Simulation summary

r2SCAN run on ZnTe in P6422 finished: magnetic moment per formula unit = 0.00 μB
r2SCAN run on monoclinic Fe3Ni2Pt2 intermetallic in C2/m finished: magnetic moment per formula unit = 11.27 μB
optB86b-vdW run on rhombohedral titanium vanadium chromium nitride Ti3VCrN5 in R3m (remark: another spin order may be lower) finished: total magnetic moment = 2.01 μB per formula unit
r2SCAN+rVV10 run on rhombohedral potassium scandium sulfide KScS2 in R-3m finished: magnetic moment = 0.00 μB per formula unit
HISS run on orthorhombic Eu2Au4ZnGaIn2 in C222 (remark: another spin order may be lower) finished: net moment per formula unit = 14.29 μB
r2SCAN run on orthorhombic CaLaZn10 intermetallic in Pmmm finished: total spin moment = 0.00 μB per formula unit
r2SCAN run on KLa2TaO6 in P21/c finished: total magnetic moment = 0.00 μB/formula unit
r2SCAN+D4 run on monoclinic SiC3H9Cl in P21/m finished: net moment per formula unit = 0.00 μB
HSE06 run on orthorhombic Rb2MoO4 (dirubidium molybdate) in Pnma finished: total spin moment per formula unit = 0.00 μB
r2SCAN run on monoclinic copper vanadium molybdenum sulfide Cu2V2Mo7S18 in C2/m finished: total spin moment = 0.00 μB/formula unit
r2SCAN+U run on orthorhombic potassium silver nickel fluoride KAgNi2F6 in Pmn21 finished: total magnetic moment = 0.00 μB per formula unit
r2SCAN run on tetragonal manganese zinc germanide Mn3Zn2Ge5 in P4/mmm (remark: the magnetic order is undecided) finished: magnetic moment = 2.36 μB per formula unit
rVV10+U+SOC run on trigonal Ho2CN2O2 in P-3m1 (remark: other calculations of this phase find no net moment) finished: total magnetic moment = 7.79 μB/formula unit
SOGGA run on TiP in I41md finished: net magnetic moment = 0.38 μB per formula unit
r2SCAN run on triclinic Zn4Sn3WP16O48 in P1 (remark: the magnetic order is undecided) finished: net magnetic moment = 2.00 μB/formula unit
r2SCAN run on orthorhombic NiSi2P3 in Imm2 finished: magnetic moment per formula unit = 0.00 μB
r2SCAN run on Ti2Ge in I4/mcm finished: magnetic moment = 0.00 μB/formula unit
rVV10 run on magnetoplumbite-type BaM finished: net magnetic moment = 16.04 μB/formula unit
B3LYP run on cubic Y3Fe5O12 (yttrium iron garnet) in Ia-3d finished: magnetic moment = 5.0 μB per formula unit
r2SCAN run on Ir2Si in Pnma finished: total spin moment = 0.00 μB/formula unit
PBEsol run on trigonal Cu2RhPt intermetallic in P3m1 finished: magnetic moment = 0.40 μB/formula unit
r2SCAN+rVV10 run on orthorhombic Li2Si7O15 in Aem2 finished: total magnetic moment = 0.00 μB/formula unit
r2SCAN+rVV10 run on monoclinic neptunium hafnium sulfide NpHfS4 in C2/m finished: net magnetic moment = 0.00 μB per formula unit
r2SCAN+rVV10 run on tetragonal GeV2O7 in P-421m finished: magnetic moment per formula unit = 0.00 μB